| Compound | Symmetry | Case | Method | Remark | Result |
|---|---|---|---|---|---|
| Ca2NiPdSn4 intermetallic | Amm2 | - | r2SCAN meta-GGA | - | interband ε2 (3 eV) 14; interband ε2 (5 eV) 6.9 |
| emplectite CuBiS2 | - | nickel atom occupying a copper lattice site (Ni_Cu) | HSE06 hybrid DFT | - | transition level above valence band (+1/0) 0.51 eV; transition level below conduction band (+1/0) 0.79 eV |
| BiNSe2F6 | Cmmm | - | r2SCAN+D3(BJ) | doubtful: two programs disagree under rev-vdW-DF2 | volume 18.1 Å³/atom |
| sodium lead niobium sulfide Na3Pb2NbS6 | C2/m | - | r2SCAN meta-GGA | - | energy above hull 18 meV/atom; cohesive energy 3.84 eV/atom; density 4.65 g/cm³; formation energy with spin-orbit coupling -1.046 eV/atom |
| yttrium platinum silicide Y2Pt2Si3 | Cmcm | - | r2SCAN meta-GGA | - | bulk modulus 141 GPa |
| platinum rhodium antimonide Pt2RhSb | P4/mmm | - | r2SCAN meta-GGA | - | states at the Fermi level per eV per atom of its element (Pt 5d) 0.50; states at the Fermi level per eV per atom of its element (Rh 4d) 0.78; states at the Fermi level per eV per atom of its element (Sb 5s) 0.021; states at the Fermi level per eV per atom of its element (Sb 5p) 0.13 |
| C4H14Ga2N2Se5 | C2/c | - | r2SCAN+rVV10 | - | electrons per atom (filled shells, N 2p) 3.7; band centre from the valence band top (filled shells, N 2p) -8.69 eV; electrons per atom (filled shells, H 1s) 0.6; band centre from the valence band top (filled shells, H 1s) -6.68 eV; electrons per atom (filled shells, Ga 4s) 1.0; band centre from the valence band top (filled shells, Ga 4s) -6.76 eV |
| Mg2TeSe | P3m1 | - | r2SCAN+rVV10 and r2SCAN | signs depend on the cell's orientation | piezoelectric strain coefficient (d15) 10.5 pC/N; piezoelectric strain coefficient (d22) -2.9 pC/N; piezoelectric strain coefficient (d31) 4.5 pC/N; piezoelectric strain coefficient (d33) -10.1 pC/N |
| Y4AgIn3 | P4/mmm | - | r2SCAN meta-GGA | - | density 6.47 g/cm³; energy above competing phases 22 meV/atom; cohesive energy 3.87 eV/atom; states at Fermi level 0.58 per eV per atom |
| Imm2 SrSi6N8(100) on top of Fm-3m CaO(100) | - | - | r2SCAN+rVV10 | - | work of separation 1.67 J/m²; shortest distance across 1.78 Å; interface dipole 4.08 eV |
| ScMn4Ga8 intermetallic | I4/mmm | - | r2SCAN meta-GGA | - | mean spins with what they induce (Mn) 2.53 μB |
| P21/c Ba2TiO4(10-1) on Cmcm Ta3N5(001) | - | - | r2SCAN+rVV10 with HSE06 band edges | - | valence offset (film less substrate) -1.70 eV; conduction offset (film less substrate) 1.83 eV |
| barium europium platinum oxide BaEu2PtO5 | P-4b2 | 151Eu Mössbauer spectroscopy | r2SCAN meta-GGA | - | isomer shift against EuF3 (Eu) -1.3 mm/s |
| LiSn2O6H3 | Cm | - | r2SCAN+rVV10 | - | calculated band gap 3.72 eV |
| BaHOI | P63mc | - | HSE06 hybrid DFT | - | calculated smallest direct gap 4.929 eV; hole mass (harmonic mean over directions) 1.148 m_e |
| SnSeCl | P-1 | - | r2SCAN+rVV10 | - | energy above hull 93 meV/atom; cohesive energy 3.23 eV/atom; density 4.09 g/cm³; formation energy with spin-orbit coupling -0.732 eV/atom |
| C13H14N4S | Pc | - | HSE06 hybrid DFT | - | calculated least direct gap 4.15 eV; calculated band gap with spin-orbit coupling 4.15 eV |
| a-Ta2O5–TiO2 (60 mol% Ta2O5, 40 mol% TiO2) | - | - | r2SCAN meta-GGA | a learned potential made the glass | static dielectric constant 22.512 |
| Ga2ZnSe3S | P1 | - | r2SCAN meta-GGA | signs depend on the cell's orientation | piezoelectric stress coefficient (e31) -0.01 C/m²; piezoelectric stress coefficient (e32) 0.00 C/m²; piezoelectric stress coefficient (e33) -0.02 C/m²; piezoelectric stress coefficient (e34) 0.02 C/m²; piezoelectric stress coefficient (e35) -0.01 C/m²; piezoelectric stress coefficient (e36) -0.09 C/m² |
| CuAl7 intermetallic | Fm-3m | - | r2SCAN meta-GGA | - | colour CIELAB (L*) 93; colour CIELAB (a*) 0.00; colour CIELAB (b*) -1; colour CIELAB (C*) 1 |
| MgSr2SbAs | Cmc21 | - | r2SCAN+rVV10 | - | quadrupole coupling size (Sb) 159 MHz; highest NQR line (Sb) 44.0 MHz; field gradient Vzz (As) -6.25 ×10²¹ V/m²; field gradient's asymmetry (As) 0.42; quadrupole coupling size (As) 47.0 MHz; highest NQR line (As) 24.2 MHz |
| Na3OsO5 | P3121 | - | r2SCAN meta-GGA | - | bulk modulus 50 GPa |
| Ni5Li3OF11 | P1 | - | r2SCAN+U | - | electrons per atom (filled shells, Ni 3d) 8.2; band centre from the valence band top (filled shells, Ni 3d) -3.28 eV; electrons per atom (filled shells, O 2p) 5.3; band centre from the valence band top (filled shells, O 2p) -1.80 eV; electrons per atom (filled shells, F 2p) 5.7; band centre from the valence band top (filled shells, F 2p) -4.93 eV |
| ZnZrTe2 | Amm2 | - | HSE06 hybrid DFT | - | calculated band gap 0.00 eV |
| Tb3NTe3 | P21/c | - | r2SCAN+rVV10 | - | field gradient Vzz (N) 0.89 ×10²¹ V/m²; field gradient's asymmetry (N) 0.35; quadrupole coupling size (N) 0.439 MHz; highest NQR line (N) 0.368 MHz |
| sodium manganese chromium sulfide Na3Mn3CrS8 | R-3m | - | r2SCAN meta-GGA | - | states at the Fermi level 0.31 per eV per atom |
| NH4Be2(BO3)F2 (ammonium beryllium borate fluoride) | R3 | - | r2SCAN+rVV10 | - | electron mass (in the ab plane) 0.63 m_e; electron mass (along c) 0.50 m_e |
| MgZnTi2O6 | R3 | - | Boltzmann equation in the hybrid HSE06 | - | share of the lattice thermal conductivity that is tunnelling between modes at 300 K by the Boltzmann equation in HSE06 9.93 %; ratio of the lattice thermal conductivity in HSE06 at 300 K in the best direction to that in the worst 1.17; lattice thermal conductivity in HSE06 at 300 K in the worst direction 5.29 W/(m K); mean width of the phonons, as a share of their frequency, in HSE06 at 300 K 2.8 %; mean lattice thermal conductivity at 300 K by the Boltzmann equation in HSE06 5.87 W/(m K) |
| FrAuPo2 | P4/mbm | - | HSE06 hybrid DFT | - | calculated band gap 0.95 eV |
| Sr6RhPt2 intermetallic | P-31m | - | r2SCAN meta-GGA | - | shear modulus 14.0 GPa; Young's modulus 36.5 GPa; Poisson ratio 0.31; density 5.13 g/cm³; hydrostatic bulk modulus 31.3 GPa; universal anisotropy index 0.33 |
| α-silver antimony disulfide | C2/c | nitrogen atom occupying a sulfur lattice site (N_S), 8f position, fractional coordinates 0.14, 0.15, 0.7, synthesis conditions most favouring the defect | r2SCAN with HSE06 band edges | - | formation energy with Fermi level at valence band top (charge +2) 3.08 eV |
| BaZn2O3 | Immm | - | PBEsol+D3 | - | calculated band gap 1.64 eV |